DFT results

formula  symmetry  case  functional  result
Fe0.5Y0.5Pd3  Pm-3m  disordered solid solution  r2SCAN  ΔH_mix 33.6 meV/atom; regular-solution coefficient of the mixing energy 0.538 eV per shared site; spin magnetisation per atom 0.55 Bohr magnetons per atom; density ρ 10.29 g/cm³; excess volume over the linear Vegard interpolation between end members 0.4 %
Ta0.476Nb0.524Te2  C2/m  disordered solid solution  r²SCAN+rVV10  ΔH_mix -1.4 meV/atom; regular-solution coefficient of the mixing energy -0.016 eV per shared site; density ρ 8.09 g/cm³; excess volume over the linear Vegard interpolation between end members 0.1 %
BeS0.492Se0.508  F-43m  disordered solid solution  r2SCAN  ΔH_mix 13.4 meV/atom; regular-solution coefficient of the mixing energy 0.107 eV per shared site; density ρ 3.41 g/cm³; excess volume over the linear Vegard interpolation between end members 0.0 %
AgGa0.633In0.367O2  R-3m  disordered solid solution  r2SCAN  ΔH_mix 20.2 meV/atom; regular-solution coefficient of the mixing energy 0.349 eV per shared site; density ρ 7.26 g/cm³; excess volume over the linear Vegard interpolation between end members -0.1 %
TiS1.486Se0.514  P-3m1  random alloy  r²SCAN+rVV10  ΔH_mix 1.5 meV/atom; regular-solution coefficient of the mixing energy 0.012 eV per shared site; density ρ 3.75 g/cm³; excess volume over the linear Vegard interpolation between end members 0.6 %
Nb0.5Sb1.5O5  C2/c  random alloy  r2SCAN  ΔH_mix -10.2 meV/atom; regular-solution coefficient of the mixing energy -0.191 eV per shared site; density ρ 6.29 g/cm³; excess volume over the linear Vegard interpolation between end members -0.1 %
NbSe1.5S0.5  P63/mmc  disordered solid solution  r²SCAN+rVV10  ΔH_mix 1.8 meV/atom; regular-solution coefficient of the mixing energy 0.015 eV per shared site; spin magnetisation per atom 0.28 Bohr magnetons per atom; density ρ 5.80 g/cm³; excess volume over the linear Vegard interpolation between end members 0.4 %
Cu2Si0.25Ge0.75Se3  Cc  disordered solid solution  r2SCAN  ΔH_mix 0.3 meV/atom; regular-solution coefficient of the mixing energy 0.008 eV per shared site; density ρ 5.52 g/cm³; excess volume over the linear Vegard interpolation between end members 0.0 %
YPd0.476Ni0.524Al  P-62m  random alloy  r2SCAN  ΔH_mix 0.2 meV/atom; regular-solution coefficient of the mixing energy 0.003 eV per shared site; density ρ 5.77 g/cm³; excess volume over the linear Vegard interpolation between end members 0.1 %
Ge0.933Hg0.067Te  R3m  random alloy  r²SCAN+rVV10  ΔH_mix 4.6 meV/atom; regular-solution coefficient of the mixing energy 0.147 eV per shared site; density ρ 6.37 g/cm³; excess volume over the linear Vegard interpolation between end members 0.1 %
Mo0.75Sn0.25O2  P42/mnm  disordered solid solution  r²SCAN+U  ΔH_mix 13.3 meV/atom; regular-solution coefficient of the mixing energy 0.214 eV per shared site; spin magnetisation per atom 0.50 Bohr magnetons per atom; density ρ 6.31 g/cm³; excess volume over the linear Vegard interpolation between end members 0.2 %